{"compound": "ilmenite-type CaSnO3", "method": "rigid-ion Morse (force field)", "unit-cell volume (hexagonal axes, Z = 6) [Å³]": 401.2, "volume per atom [Å³]": 13.37}